Calculations on monoclinic calcium manganese nitride (Ca3Mn2N4) (space group C2/m, No. 12) (without spin polarization) with DFT (PBEsol) yield a volume of 12.7 Å³/atom.